- strontium lanthanum selenide Sr$_4$LaSe$_5$ [I4/mmm]: r2SCAN+rVV10 unscreened Drude plasma energy 2.22 eV, smallest eigenvalue of the unscreened plasma frequency tensor 0.69 eV, position of the lowest plasmon resonance 1.10 eV, interband transition threshold 1.39 eV, transparency window width above the plasmon energy 0.29 eV, solar absorptance α$_s$ (opaque) 78 %
- cesium rubidium neptunium bromide CsRb$_2$NpBr$_6$ [P2$_1$/c]: r2SCAN+U volume per atom 43 Å3/atom